Calculations on epsilon-FeSi (space group P213) with r2SCAN yield a √⟨u²⟩ per Cartesian component for Fe at 0 K of 0.037 angstrom and a √⟨u²⟩ per Cartesian component for Si at 0 K of 0.046 angstrom. Calculations on Cs2YbCl4 (space group I4/mmm, tetragonal) with r2SCAN+rVV10 yield a √⟨u²⟩ per Cartesian component for Cs at 0 K of 0.053 angstrom, a √⟨u²⟩ per Cartesian component for Yb at 0 K of 0.038 angstrom and a √⟨u²⟩ per Cartesian component for Cl at 0 K of 0.071 angstrom. With r2SCAN, we obtain for enstatite (MgSiO3) a √⟨u²⟩ per Cartesian component for Mg at 0 K of 0.050 angstrom, a √⟨u²⟩ per Cartesian component for Si at 0 K of 0.040 angstrom and a √⟨u²⟩ per Cartesian component for O at 0 K of 0.053 angstrom. With r2SCAN+rVV10, we obtain for CsSmCdSe3 (space group Cmcm, orthorhombic) a √⟨u²⟩ per Cartesian component for Cs at 0 K of 0.051 angstrom, a √⟨u²⟩ per Cartesian component for Sm at 0 K of 0.038 angstrom, a √⟨u²⟩ per Cartesian component for Cd at 0 K of 0.044 angstrom and a √⟨u²⟩ per Cartesian component for Se at 0 K of 0.045 angstrom. With r2SCAN+rVV10, we obtain for HfS3 (space group P21/m) a √⟨u²⟩ per Cartesian component for Hf at 0 K of 0.031 angstrom and a √⟨u²⟩ per Cartesian component for S at 0 K of 0.051 angstrom. With r2SCAN+rVV10, we obtain for pyrite-type CdSe2 a √⟨u²⟩ per Cartesian component for Cd at 0 K of 0.047 angstrom and a √⟨u²⟩ per Cartesian component for Se at 0 K of 0.044 angstrom. With r2SCAN+U, we obtain for Sr2NbVO6 (space group I4/m, tetragonal) a √⟨u²⟩ per Cartesian component for Sr at 0 K of 0.042 angstrom, a √⟨u²⟩ per Cartesian component for Nb at 0 K of 0.030 angstrom, a √⟨u²⟩ per Cartesian component for V at 0 K of 0.036 angstrom and a √⟨u²⟩ per Cartesian component for O at 0 K of 0.058 angstrom. Calculations on Ba3ScRhO6 (space group R-3c, rhombohedral) with r2SCAN yield a √⟨u²⟩ per Cartesian component for Ba at 0 K of 0.035 angstrom, a √⟨u²⟩ per Cartesian component for Sc at 0 K of 0.039 angstrom, a √⟨u²⟩ per Cartesian component for Rh at 0 K of 0.030 angstrom and a √⟨u²⟩ per Cartesian component for O at 0 K of 0.057 angstrom. With r2SCAN+U+rVV10, we obtain for monoclinic CrI3 a √⟨u²⟩ per Cartesian component for Cr at 0 K of 0.045 angstrom and a √⟨u²⟩ per Cartesian component for I at 0 K of 0.044 angstrom. With r2SCAN, we obtain for KV2SbO8 (space group Pnma, orthorhombic) a √⟨u²⟩ per Cartesian component for K at 0 K of 0.069 angstrom, a √⟨u²⟩ per Cartesian component for V at 0 K of 0.039 angstrom, a √⟨u²⟩ per Cartesian component for Sb at 0 K of 0.032 angstrom and a √⟨u²⟩ per Cartesian component for O at 0 K of 0.065 angstrom. With r2SCAN+rVV10, we obtain for Sr2Ca3As4 (space group P21/c, monoclinic) a √⟨u²⟩ per Cartesian component for Sr at 0 K of 0.045 angstrom, a √⟨u²⟩ per Cartesian component for Ca at 0 K of 0.053 angstrom and a √⟨u²⟩ per Cartesian component for As at 0 K of 0.045 angstrom. With r2SCAN, we obtain for WMn2B4 (space group Immm, orthorhombic) a √⟨u²⟩ per Cartesian component for W at 0 K of 0.025 angstrom, a √⟨u²⟩ per Cartesian component for Mn at 0 K of 0.036 angstrom and a √⟨u²⟩ per Cartesian component for B at 0 K of 0.053 angstrom.